First-principles data

* Hg2Mn3O8 (C2/m): DFT-HSE06 calculated E_gap 2.69 eV
* NiHfGe (Pnma, #62): DFT-r2SCAN theoretical density 11.33 g/cm^3, signed distance to the hull of all other phases (positive above) 37 meV/atom, crystal binding energy relative to isolated atoms 5.73 eV atom⁻¹, total density of states (TDOS) at EF 0.12 per eV per atom
* Sr2SeCl2 (R-3m, #166): r2SCAN+rVV10 E_hull 67 meV/atom, crystal binding energy relative to isolated atoms 4.49 eV atom⁻¹, theoretical density 3.49 g/cm^3
* Bi2YRb3S6 (C2/m, #12): r2SCAN+rVV10 average Bader charge of Rb 0.80 e, average Bader charge of Y 2.04 e, average Bader charge of Bi 1.39 e, average Bader charge of S -1.20 e
* WTl2RbF6 (C2/m, #12): r2SCAN+U magnetic moment per atom 0.30 Bohr magnetons per atom
* Hg2PbCs3F9 (P-3m1, #164): DFT-r2SCAN electron DOS effective mass 0.46 m₀, Nc at 300 K 7.8e+18 per cm³, spacing of the two lowest CBs 2.52 eV, hole effective mass 0.81 m₀, density of states effective mass of holes 1.3 m₀, valence-band effective DOS at 300 K 3.6e+19 per cm³
* H3OF (Pnma, #62): r2SCAN+rVV10 Pugh's ratio B/G 1.73, longitudinal wave velocity 4.63 km s⁻¹, sound velocity vT (shear mode) 2.64 km s⁻¹, average sound velocity 2.94 km s⁻¹, characteristic Debye temperature Θ 452 K, amorphous limit of the lattice thermal conductivity 1.5 W m⁻¹ K⁻¹
* La6EuOsBr12 (P-1): r2SCAN+rVV10 E_hull 11 meV/atom, crystal binding energy relative to isolated atoms 4.66 eV atom⁻¹, theoretical density 4.84 g/cm^3